trigonal WMoAs2Br2 (space group P3m1) was studied in rev-vdW-DF2, where its cell volume equals 122.5 Å³ and its number of formula units Z equals 1.
Within r2SCAN+rVV10, wurtzite MgS is found to have a cell volume (4 atoms) of 90.04 Å³ and a volume per atom of 22.51 Å³.
Within MACE-MPA-0+D3(BJ) (machine-learned potential), orthorhombic Rb4I3BrF4 (space group Amm2) is found to have a cell volume (24 atoms) of 698.5 Å³.
Within r2SCAN+U, SrMg30TiO32 (space group P4/mmm) is found to have a cell volume (64 atoms) of 617.0 Å³.
Within r²SCAN, Rb2Li2SiO4 (space group P-1) is found to have a cell volume (18 atoms) of 255.4 Å³.
trigonal Cs2Pb4O7 (space group P-3) was studied in r²SCAN, where its cell volume equals 275.2 Å³ and its number of formula units Z equals 1.
monoclinic HfMn5As4 (space group Cm) was studied in GGA-PBEsol, where its cell volume equals 289.6 Å³ and its number of atoms in the cell equals 20.
orthorhombic TaNbRu5Co (space group Immm) was studied in MACE-MPA-0 (machine-learned potential), where its cell volume equals 232.7 Å³, its number of formula units Z equals 2 and its volume per atom equals 14.54 Å³.
Within SevenNet-l3i5 (machine-learned potential), SiGe (space group P3m1) is found to have a cell volume of 131.4 Å³, a number of formula units Z of 3 and a volume per atom of 21.90 Å³.
CaMg2Sb2 (space group P-3m1) was studied in WC, where its cell volume (5 atoms) equals 140.7 Å³.
trigonal TlMgNpCl6 (space group P-31c) was studied in r2SCAN+rVV10, where its cell volume (Z = 2) equals 541.8 Å³ and its volume per atom equals 30.10 Å³.
rhombohedral Ta3Sb(PO4)6 (space group R3) was studied in r²SCAN, where its cell volume (hexagonal axes) equals 1476 Å³ and its number of formula units Z equals 3.
tetragonal Pb2HgF6 (space group I4/mmm) was studied in r²SCAN, where its cell volume (18 atoms) equals 289.3 Å³.
Within PET-OMat-S (machine-learned potential), tetragonal LaY4 (space group I4/m) is found to have a cell volume of 334.8 Å³ and a number of atoms in the cell of 10.
Within r2SCAN+rVV10, rhombohedral Al2O3 (space group R-3) is found to have a cell volume (hexagonal axes) of 266.1 Å³ and a number of atoms in the cell of 30.
Within HISS, orthorhombic BaAg2 (space group Cmmm) is found to have a cell volume (6 atoms) of 186.1 Å³.